Compound  Space group  Functional  Remark  Maximum zone-center phonon frequency (no LO-TO splitting) [cm-1]
B2NP  P3m1  PET-OMAD-S (machine-learned potential)  without LO-TO splitting  971
RbTaO3  Pm-3m  r2SCAN meta-GGA  without LO-TO splitting  487